DFT results

* rhombohedral As1 Bi3 Ga4 in R3m: rVV10 (remark: doubtful: it includes the strain energy of another functional's geometry) formation energy 0.01 eV/atom